r2SCAN+rVV10 predicts that the lithium silver thorium telluride LiAgThTe₃ (Cmcm) has a VBM-referenced center of mass of the occupied Te 5s partial DOS of -10.66 eV, a n(Te 5p) per atom summed over filled states of 4.6 and a VBM-referenced center of mass of the occupied Te 5p partial DOS of -2.13 eV.
r2SCAN+rVV10 gives Ge5Te4S (Imm2) a VBM-referenced center of mass of the occupied Te 5p partial DOS of -3.45 eV, a n(S 3p) per atom summed over filled states of 4.4 and a VBM-referenced center of mass of the occupied S 3p partial DOS of -3.85 eV.
r2SCAN+rVV10 predicts that Ge1 K2 P2 (Ibam) has a VBM-referenced center of mass of the occupied P 3p partial DOS of -1.91 eV.
r2SCAN+rVV10 gives In4IBr3 (Cmmm) a VBM-referenced center of mass of the occupied Br 4p partial DOS of -3.40 eV.
r2SCAN+rVV10 gives I1 S2 Tl5 (I4/mcm) a VBM-referenced center of mass of the occupied I 5p partial DOS of -2.76 eV.